According to r2SCAN+D4, Ge2Te3 (R-3m) has an exfoliation energy per unit area of 20.1 meV Å⁻² and an E$_{exf}$ (no vdW term) of 6.4 meV Å⁻².

According to r2SCAN+rVV10, C4H6ClN3Zn (P21/c) has an exfoliation energy per unit area of 15.7 meV Å⁻², an energy per atom required to isolate a layer from the bulk of 24 meV/atom, a monolayer ionization energy of 7.49 eV, a 1L electron affinity of 2.44 eV and an out-of-plane distance between a layer's outermost nuclei of 7.28 Å.

According to vdW-DF3-opt2, TaW2ReS8 (Cm) has an exfoliation energy per unit area of 23.8 meV Å⁻².

At the r2SCAN+U+rVV10 level, monoclinic BaFe$_2$Cl$_8$ (C2/c) shows an exfoliation energy per unit area of 8.0 meV Å⁻², an energy per atom required to isolate a layer from the bulk of 34 meV/atom, a monolayer ionization energy of 8.33 eV, a 1L electron affinity of 5.43 eV and an out-of-plane distance between a layer's outermost nuclei of 5.23 Å.

At the r2SCAN+rVV10 level, hexagonal GaS (P6$_3$/mmc) shows an exfoliation energy per unit area of 14.9 meV Å⁻², an energy per atom required to isolate a layer from the bulk of 41 meV/atom, an exfoliation energy for a more favorable stacking order of 15.2 meV Å⁻² and a monolayer ionization energy of 6.49 eV.

According to r2SCAN+D4, rhombohedral Ge$_3$Te$_4$ (R$\bar{3}$m) has an exfoliation energy per unit area of 18.7 meV Å⁻².

According to r2SCAN+rVV10, Ba2Ni2In (R-3m) has an exfoliation energy per unit area of 33.9 meV Å⁻², an energy per atom required to isolate a layer from the bulk of 115 meV/atom and an exfoliation energy for a more favorable stacking order of 36.0 meV Å⁻².

According to r2SCAN+rVV10, orthorhombic LiSb$_2$F$_7$ (Pnma) has an exfoliation energy per unit area of 53.2 meV Å⁻², an energy per atom required to isolate a layer from the bulk of 105 meV/atom and an exfoliation energy E$_{exf}$ with the layer frozen at its bulk geometry of 68.8 meV Å⁻².

According to r2SCAN+rVV10, orthorhombic AlSCl (Pca2$_1$) has an exfoliation energy per unit area of 12.1 meV Å⁻², an energy per atom required to isolate a layer from the bulk of 38 meV/atom, a monolayer ionization energy of 8.39 eV and a 1L electron affinity of 3.24 eV.